DFT results

r2SCAN+rVV10 predicts that Ce2BiSbSe2 (P-4m2) has a V/N of 27.8 Å³ per atom.
r²SCAN predicts that Np4CN3 (P4/mmm) has a V/N of 15.4 Å³ per atom.